Calculated properties

At the r²SCAN+rVV10 level, Cs4PbO4 in P2_1/c, monoclinic shows a C46 of -1.1 GPa.

At the r²SCAN level, Ta6Mo5Co in Immm shows a C44 of 79.5 GPa, a C55 of 130 GPa and a C66 of 83.3 GPa.

According to r²SCAN, NiAu2Ga2 in P2_1/m, monoclinic has a C44 of 46.3 GPa, a C55 of 42.8 GPa, a C66 of 45.9 GPa, a C15 of 0.2 GPa, a C25 of 4.6 GPa and a C35 of 9.8 GPa.

At the r²SCAN+rVV10 level, Ag2CdGeTe4 in I-4, tetragonal shows a C11 of 57.9 GPa, a C12 of 39.5 GPa, a C13 of 41.0 GPa, a C33 of 55.5 GPa, a C44 of 19.0 GPa and a C66 of 19.2 GPa.

At the r²SCAN level, Pd7Zn in I4/mmm, tetragonal shows a C11 of 213 GPa, a C12 of 165 GPa, a C13 of 159 GPa, a C33 of 217 GPa, a C44 of 74.0 GPa and a C66 of 74.4 GPa.

According to r²SCAN, BaNiRuAs2 in I-4m2 has a C11 of 128 GPa, a C12 of 24.4 GPa, a C13 of 62.4 GPa, a C33 of 105 GPa, a C44 of 37.4 GPa and a C66 of 30.9 GPa.

According to r²SCAN, AgBO2 in Cc has a C46 of -6.6 GPa.

According to r²SCAN, Mg2BN2Cl in Pbca, orthorhombic has a C11 of 102 GPa, a C12 of 54.1 GPa, a C13 of 45.4 GPa, a C22 of 136 GPa, a C23 of 83.3 GPa and a C33 of 116 GPa.